Formula  Space group  Functional  Remark  Pugh ratio (K/G)  Longitudinal elastic wave velocity (vl) [km/s]  Transverse sound velocity [km/s]  Debye velocity [km/s]  ΘD [K]  Minimum lattice thermal conductivity κ_min [W/(m K)]
Ca3ZnAl4O10  Pca21  DFT (r2SCAN)  -  1.75  7.49  4.27  4.74  604  1.6
SrAuIn5  P4/mmm  DFT (r2SCAN)  metallic, and in good metals electrons carry most of the heat  2.75  3.04  1.51  1.69  170  0.38
Co2Ni3  I4/mmm  DFT (r2SCAN)  metallic, and in good metals electrons carry most of the heat  2.34  6.17  3.22  3.60  488  1.5
Sc6AsP2Te3  C2/m  DFT (r2SCAN)  metallic, and in good metals electrons carry most of the heat  1.48  5.62  3.35  3.70  392  0.87
CuGa3As2Se2  P-4m2  DFT (r2SCAN)  -  1.83  4.75  2.67  2.97  315  0.71
CrSnF4  C2/c  r2SCAN+U  -  1.93  3.40  1.88  2.09  256  0.67
Hf3NbAl8  R3m  DFT (r2SCAN)  metallic, and in good metals electrons carry most of the heat  1.30  6.21  3.83  4.22  491  1.2
Mg3Pd2Si  C2/m  DFT (r2SCAN)  metallic, and in good metals electrons carry most of the heat  3.18  4.58  2.16  2.43  278  0.73